Computed values

formula  space group  system  theory  transition level above valence band (0/-1) [eV]  transition level below conduction band (0/-1) [eV]
delafossite LaCuO2  R-3m  N on O's site  r²SCAN with HSE06 band edges  1.70  2.16